Simulation summary

DFT (PBEsol) gives tetragonal BaCaZr2O6 [I-42m, No. 121] a cell volume of 274.9 Å³ and a number of formula units Z of 2.